| crystal | space group | case | measured | method | remark | result |
|---|---|---|---|---|---|---|
| tetragonal FeSb2O4 | P42/m, no. 84 | - | - | r²SCAN+U shifted to the HSE06 gap | - | refractive index at 589 nm (across c) 2.29; refractive index at 589 nm (along c) 2.22 |
| Ti2GaC MAX phase | - | - | - | r²SCAN | - | vibrational free energy (50 K) 61 meV/atom; vibrational free energy (100 K) 59 meV/atom; vibrational free energy (200 K) 49 meV/atom; vibrational free energy (298 K) 31 meV/atom; vibrational free energy (600 K) -62 meV/atom; vibrational free energy (1000 K) -240 meV/atom |
| monoclinic Fr2BaNb2O7 | C2/m, no. 12 | - | - | HSE06 | - | theoretical least direct gap 3.99 eV; theoretical band gap with spin-orbit coupling 3.46 eV; theoretical least direct gap with spin-orbit coupling 3.90 eV |
| Cu2ZnCl4 | I-42m | - | - | r²SCAN | - | theoretical band gap 1.71 eV |
| rhombohedral RhCu6 | R-3m, no. 166 | - | - | r²SCAN | - | colour CIELAB (L*) 85; colour CIELAB (a*) 0.00; colour CIELAB (b*) 4; colour CIELAB (C*) 4 |
| Ti2NbB6 | P6/mmm | - | - | r²SCAN | - | interband ε2 (3 eV) 14; interband ε2 (5 eV) 9.9 |
| rhombohedral Rb2CuNi3F12 | R-3m, no. 166 | - | - | HSE06 | - | theoretical band gap 0.00 eV |
| Aurivillius-phase SrBi2Nb2O9 | Cmc21, no. 36 | tin-for-bismuth substitution (Sn_Bi) | - | r²SCAN with HSE06 band edges | - | zero phonon line (hole capture at charge -1) 2.26 eV; relaxation energy (hole capture at charge -1) 1.12 eV; mean phonon energy (hole capture at charge -1) 43 meV; lower bound on the Huang Rhys factor (hole capture at charge -1) 26.4; classical barrier to nonradiative capture (hole capture at charge -1) 0.29 eV; emission peak if radiative (hole capture at charge -1) 1.13 eV |
| Ho2MgSe4 | Fd-3m | - | - | r²SCAN+rVV10 | - | electron density of states mass 0.38 m_e; effective density of conduction states at 300 K 5.9e+18 per cm³; distance to the next conduction band 0.51 eV; hole mass 0.95 m_e; hole density of states mass 2.2 m_e; effective density of valence states at 300 K 8.2e+19 per cm³ |
| Y3Si5 deposited on Si(110), with Ir segregated at the interface | - | - | - | r²SCAN with HSE06 band edges | this method failed its lab check | electron barrier 0.57 eV; hole barrier 0.55 eV |
| trigonal Mg2Ga2SeS4 | P-3m1, no. 164 | interstitial hydrogen (H_i) | - | r²SCAN+rVV10 with HSE06 band edges | - | transition level above valence band (+1/-1) 0.92 eV; transition level below conduction band (+1/-1) 0.42 eV |
| K2Na2ThO4 | C2/m | - | - | r²SCAN | - | mean electron mass 0.63 electron masses |
| monoclinic RhPoAt | C2/m, no. 12 | nanosheet, 2-layer | - | rVV10 | - | cleavage energy 0.49 J/m² |
| CaB2O4-I | - | - | - | r²SCAN | - | nearest neighbours (B–O) 1.32 Å; nearest neighbours (Ca–O) 2.33 Å |
| hexagonal Sc4InC2S | P-6m2, no. 187 | - | - | PBEsol | - | lowest optical phonon at the zone centre (negative if imaginary) 64.21 cm⁻¹; resistivity from phonons at 300 K (in the basal plane) 27.48 μΩ cm; resistivity from phonons at 300 K (along c) 2061 μΩ cm; electron-phonon coupling constant λ 0.277; electrons' mean free path at 300 K 8.147 nm |
| rhombohedral La6MoO12 | R-3, no. 148 | oxygen self-interstitial (O_i) | - | r²SCAN with HSE06 band edges | - | transition level above valence band (+2/0) 0.98 eV; transition level below conduction band (+2/0) 2.74 eV; transition level above valence band (0/-2) 1.81 eV; transition level below conduction band (0/-2) 1.91 eV |
| CuInGeSe4 | I-4 | - | CuInGeSe4 (tetragonal): band gap = 1.26 eV | HSE06 | - | theoretical band gap 1.74 eV |
| tetragonal HfZr3O8 | I-42m, no. 121 | niobium-for-zirconium substitution (Nb_Zr), Wyck. 4d, x/a = 0, y/b = 0.5, z/c = 0.25 | - | r²SCAN with HSE06 band edges | - | unpaired electrons (charge +1) 0.00; unpaired electrons (charge 0) 1; unpaired electrons (charge -1) 2 |
| tetragonal Cs2BaU2Se7 | I4/mmm, no. 139 | - | - | r²SCAN+rVV10 shifted to the HSE06 gap | - | refractive index at long wavelengths 2.64; electronic permittivity 6.99; refractive index at 589 nm 2.66; birefringence at long wavelengths 0.042; birefringence at 589 nm 1.160; onset of direct absorption at 1 per μm 1.65 eV |
| monoclinic TiVO4 | Pc, no. 7 | - | - | r²SCAN+U+rVV10 | - | largest atomic moment 0.75 μB; magnetisation 0.19 T; lead of parallel spins over the best other order 1.4 meV per magnetic atom |
| tetragonal Cu2ZnHfS4 | I-42m, no. 121 | - | - | r²SCAN | - | lattice constant a 5.450 Å; lattice constant c 10.62 Å; density 5.256 g/cm³; mean distance to the nearest neighbour 2.324 Å; shortest distance from S to its first shell of neighbours 2.307 Å; longest distance from S to its first shell of neighbours 2.409 Å |
| GdAlO3 perovskite | - | O 1s core electrons | - | HSE06 | - | binding energy from the valence band top 526.54 eV |
| Y3ZrRh4 | P4/mmm | - | - | r²SCAN | metallic, and in good metals electrons carry most of the heat | electronic thermal conductivity by Wiedemann Franz at 300 K 48 W/(m K); bulk over shear modulus 3.44; longitudinal sound speed 4.65 km/s; transverse sound speed 2.13 km/s; mean sound speed 2.40 km/s; Debye temperature 266 K; minimum lattice thermal conductivity 0.69 W/(m K) |
| amorphous Ge–As–Se (20 at.% Ge, 45 at.% As and 35 at.% Se) | - | - | - | r²SCAN+rVV10 | a learned potential made the glass; its conductivities tend to be high | Cahill-Pohl minimum thermal conductivity at 300 K 0.33 W/(m K); Cahill-Pohl minimum thermal conductivity at high temperature 0.34 W/(m K); longitudinal speed of sound 2.60 km/s; transverse speed of sound 1.42 km/s |